{"formula": "Zn2Ge2As3P", "sg": "#5", "case": "O-on-As substitution, at (0, 0.74, 0), Wyckoff 2a", "xc": "HSE06", "transition level above valence band (+1/-1) [eV]": 0.67, "transition level below conduction band (+1/-1) [eV]": 0.68}
{"formula": "ScAcF6", "sg": "#148", "case": "H interstitial", "xc": "r2SCAN with HSE06 band edges", "transition level above valence band (+1/-1) [eV]": 6.23, "transition level below conduction band (+1/-1) [eV]": 2.81}
{"formula": "reidite (zirconium silicate)", "case": "Al-on-Zr substitution", "xc": "DD-RSH-CAM", "transition level above valence band (+1/0) [eV]": 1.64, "transition level below conduction band (+1/0) [eV]": 5.67, "transition level above valence band (0/-1) [eV]": 2.02, "transition level below conduction band (0/-1) [eV]": 5.29}
{"formula": "BiAg2SbSe4", "sg": "#74", "case": "Ag vacancy, at (0, 0, 0), Wyckoff 4a", "xc": "DD-RSH-CAM", "transition level above valence band (0/-1) [eV]": 0.00, "transition level below conduction band (0/-1) [eV]": 0.62}
{"formula": "brannerite-type zinc metavanadate", "sg": "#12", "case": "Ni-on-Zn substitution", "xc": "r2SCAN with HSE06 band edges", "transition level above valence band (+1/0) [eV]": 1.08, "transition level below conduction band (+1/0) [eV]": 2.74, "transition level above valence band (0/-1) [eV]": 3.23}
{"formula": "magnesium metaphosphate (MgP2O6)", "sg": "#15", "case": "O self-interstitial", "xc": "r2SCAN with HSE06 band edges", "transition level above valence band (+1/0) [eV]": 1.49, "transition level below conduction band (+1/0) [eV]": 6.25, "transition level above valence band (0/-2) [eV]": 3.14, "transition level below conduction band (0/-2) [eV]": 4.60}
{"formula": "strontium stannate (SrSnO3)", "sg": "#74", "case": "Sm-on-Sr substitution", "xc": "HSE06", "remark": "further charges may be stable; The perfect crystal gains by a distortion that a defect or a carrier set off in another calculation, so it is probably unstable at 0 K, and these numbers are for the undistorted form; 4f levels left out", "transition level above valence band (+1/0) [eV]": 3.45, "transition level below conduction band (+1/0) [eV]": 0.02}
{"formula": "CdP2", "sg": "I4122", "case": "C on P's site", "xc": "HSE06", "remark": "further charges may be stable", "transition level above valence band (+1/-1) [eV]": 0.49, "transition level below conduction band (+1/-1) [eV]": 0.88}
{"formula": "scheelite-type scandium vanadate", "sg": "#88", "case": "Mg-on-Sc substitution", "xc": "DD-RSH-CAM", "transition level above valence band (+1/-1) [eV]": 1.59, "transition level below conduction band (+1/-1) [eV]": 3.32}
{"formula": "Ca6HfO8", "sg": "Fm-3m", "case": "interstitial H", "xc": "DD-RSH-CAM", "transition level above valence band (+1/-1) [eV]": 5.57, "transition level below conduction band (+1/-1) [eV]": 2.21}
{"formula": "Zn3TeS2", "sg": "#9", "case": "Te antisite on the Zn site, at (0.04, 0.4, 0.03), Wyckoff 4a", "xc": "HSE06", "transition level above valence band (+2/+1) [eV]": 0.51, "transition level below conduction band (+2/+1) [eV]": 2.07, "transition level above valence band (+1/0) [eV]": 1.01, "transition level below conduction band (+1/0) [eV]": 1.57, "transition level above valence band (0/-1) [eV]": 1.76, "transition level below conduction band (0/-1) [eV]": 0.82}
{"formula": "Hf3O3N2", "sg": "Cm", "case": "N vacancy, site 2a at 0.16 0 0.51", "xc": "HSE06", "remark": "further charges may be stable", "transition level above valence band (+3/+2) [eV]": 1.66, "transition level below conduction band (+3/+2) [eV]": 2.77, "transition level above valence band (+2/+1) [eV]": 2.15, "transition level below conduction band (+2/+1) [eV]": 2.28, "transition level above valence band (+1/0) [eV]": 4.00, "transition level below conduction band (+1/0) [eV]": 0.43}